First-principles data

indium fluoride (Cmcm) | r2SCAN | hole effective mass along [100]: 2.9 mₑ | hole eff. mass (b direction): 3.6 mₑ | m_h* along c: 3.9 mₑ
CaF2-type NiSi2(110) deposited on tetragonal BaWO4(001) | r2SCAN+rVV10 (remark: this method failed a lab check: work of separation) | W_sep: 0.50 J m⁻²
scandium manganese germanide Sc2MnGe2 (P4/mbm) | r2SCAN + SOC | magnetic anisotropy energy density: 0.30 MJ/m³
tantalum dioxide (I41/a), hole-type charge carriers | r2SCAN + SOC (remark: The undoped crystal's own electrons and holes change the coefficient by 10 μV/K or more up to 10¹⁹ per cm³ at 600 K and up to 10²⁰ at 900 K, and the second set's often at heavier doping and lower temperature too. Those values, of which some even have their sign reversed, hang on the gap, and on giving electrons and holes the same relaxation time. r2SCAN usually makes a gap too narrow. HSE06 gives these bands a gap of 1.32 eV; The holes are so heavy that they may hop rather than move in bands, which the calculation assumes) | Seebeck coefficient at 900 K and a carrier concentration of 1e+18 cm⁻³: -212 uV/K | Seebeck coefficient at 900 K and a carrier concentration of 1e+19 cm⁻³: -143 uV/K | Seebeck coefficient at 900 K and a carrier concentration of 1e+20 cm⁻³: 300 uV/K | Seebeck coefficient at 900 K and a carrier concentration of 1e+21 cm⁻³: 254 uV/K